Calculations on K1 La1 S4 (I-42d) with r2SCAN yield a conventional cell volume of 680.6 Å³, a number of atoms in the cell of 24 and a volume per atom of 28.36 Å³.
Calculations on Al2 P1 Sb1 (R3m) with PBEsol yield a conventional cell volume (hexagonal axes) of 294.5 Å³ and a number of atoms in the cell of 12.